Within SevenNet-l3i5 (machine-learned potential), SnTi (I4/mmm) is found to have a unit cell volume (8 atoms) of 168.2 Å³ and a volume per atom of 21.03 Å³.
TaMg5O6 (C2/m) was studied in PBEsol (remark: doubtful: a missing or small moment may come from starting with too little spin, or none), where its unit cell volume (24 atoms) equals 235.1 Å³.
strontium disulfide (SrS2) (I4/mmm) was studied in PBEsol, where its unit cell volume (6 atoms) equals 151.1 Å³.
Within PBEsol, Au3Cu2Ge (Cmmm) is found to have a unit cell volume of 182.2 Å³, a number of atoms in the cell of 12 and a volume per atom of 15.18 Å³.
Within rev-vdW-DF2, ordered Hf0.5Zr0.5IBrCl (C2) is found to have a unit cell volume of 508.7 Å³ and a number of atoms in the cell of 16.
Within PBE, 3C-silver is found to have a unit cell volume (4 atoms) of 71.70 Å³ and a volume per atom of 17.93 Å³.
Ta2HfB4 (Immm) was studied in PBE, where its unit cell volume (Z = 2) equals 150.4 Å³ and its volume per atom equals 10.74 Å³.
Within r²SCAN+U+rVV10, Fe2BiSi2O9 (P1) is found to have a unit cell volume of 174.2 Å³ and a number of atoms in the cell of 14.
Lu2Se3 (P21/m) was studied in PBEsol, where its unit cell volume (20 atoms) equals 479.6 Å³.
YMgRh4 (F-43m) was studied in r2SCAN, where its unit cell volume (24 atoms) equals 401.8 Å³.
Within r2SCAN, Ir2Ba4O9 (P-3m1) is found to have a unit cell volume of 238.7 Å³ and a number of formula units Z of 1.
Within r²SCAN+D3(BJ), Ga3In3Se4Te2 (Cm) is found to have a unit cell volume (24 atoms) of 703.9 Å³.